Cr4Mg2CAs (space group P-3m1) by HISS (remark: doubtful) → unit-cell volume 137.9 Å³, number of formula units Z 1
NbTaC2 (space group P4/mmm) by revPBE → unit-cell volume 45.36 Å³, number of formula units Z 1